First-principles data

Cs2CeBr2Cl4 (I4/mmm) by HSE06 -> computed minimum direct band gap 2.91 eV, computed E$_{g}$ (with SOC) 2.65 eV, computed SOC-corrected minimum direct gap 2.70 eV
Hg3 S2 Te1 (Cc, No. 9) by GW (G0W0@HSE06) -> computed minimum direct band gap 0.16 eV, Z(VBM) 0.74, Z(CBM) 0.76
Br6 Cs2 Na1 Np1 (Fm$\bar{3}$m, No. 225) by HSE06 -> computed minimum direct band gap 3.74 eV
orthorhombic K$_{2}$Co$_{2}$(SO$_{4}$)$_{3}$ by HSE06 -> computed minimum direct band gap 4.71 eV
F1 Ge1 O4 V1 (P2$_{1}$/m, No. 11) by r2SCAN+rVV10 -> computed minimum direct band gap 2.99 eV
Ag1 As1 Ba1 Te3 (P2$_{1}$/m, No. 11) by HSE06 -> computed minimum direct band gap 0.89 eV, computed E$_{g}$ (with SOC) 0.52 eV, computed SOC-corrected minimum direct gap 0.81 eV
Hg1 Mo1 S2 (R3m, No. 160) by HSE06 -> computed minimum direct band gap 0.12 eV
Fe1 O4 Sb2 (P4$_{2}$/mbc, No. 135) by HSE06+D3 (remark: D3 may have made this false) -> computed minimum direct band gap 1.78 eV
MgAl2Te4 (R-3m) by r2SCAN+rVV10 -> computed minimum direct band gap 1.21 eV, computed E$_{g}$ (with SOC) 0.84 eV
Po1 Ra3 Se2 (P$\bar{3}$m1, No. 164) by HSE06 -> computed minimum direct band gap 2.48 eV, computed E$_{g}$ (with SOC) 1.66 eV, computed SOC-corrected minimum direct gap 1.80 eV
RbGeIO6 (P312) by GW (G0W0@r2SCAN) -> computed minimum direct band gap 5.80 eV, Z(VBM) 0.78, Z(CBM) 0.83, computed E$_{g}$ (with SOC) 5.66 eV, computed SOC-corrected minimum direct gap 5.80 eV
Ge3 Hf1 O9 Rb2 (P6$_{3}$/m, No. 176) by HSE06 -> computed minimum direct band gap 5.71 eV, computed E$_{g}$ (with SOC) 5.53 eV, computed SOC-corrected minimum direct gap 5.70 eV
Pd2 S3 Sr1 (P4$_{1}$2$_{1}$2, No. 92) by HSE06 -> computed minimum direct band gap 2.18 eV, computed E$_{g}$ (with SOC) 1.90 eV
Au1 Cu2 F6 (C2/c, No. 15) by HSE06 -> computed minimum direct band gap 3.01 eV, computed E$_{g}$ (with SOC) 2.68 eV
Ce1 Cl6 Rb2 (P$\bar{3}$m1, No. 164) by HSE06 -> computed minimum direct band gap 3.14 eV, computed E$_{g}$ (with SOC) 3.05 eV
La1 Mn1 O4 (P2$_{1}$/c, No. 14) by HSE06 -> computed minimum direct band gap 2.95 eV
TlBiTe2 (R-3m), on the r2SCAN+rVV10 structure by G0W0@PBE -> computed minimum direct band gap 0.69 eV
F15 V1 Zr3 (R$\bar{3}$c, No. 167) by HSE06 -> computed minimum direct band gap 3.74 eV
O9 P3 Tl1 (Cc, No. 9) by HSE06 -> computed minimum direct band gap 4.80 eV, computed E$_{g}$ (with SOC) 4.80 eV, computed SOC-corrected minimum direct gap 4.80 eV
As1 H1 S2 (Pna2$_{1}$, No. 33) by r2SCAN+rVV10 -> computed minimum direct band gap 2.88 eV
Li2Pb3USe6 (C2/m) by HSE06 -> computed minimum direct band gap 1.93 eV
Br2 H1 Pu1 (R3m, No. 160) by HSE06 -> computed minimum direct band gap 3.19 eV
Cl5 Na1 Rb1 Sc1 (C2/c, No. 15) by HSE06 -> computed minimum direct band gap 5.25 eV, computed E$_{g}$ (with SOC) 5.22 eV
Cu2 Nb2 O12 Ti3 (P2$_{1}$/c, No. 14), non-spin-polarized by HSE06 -> computed minimum direct band gap 2.02 eV, theoretical density 4.68 g/cm3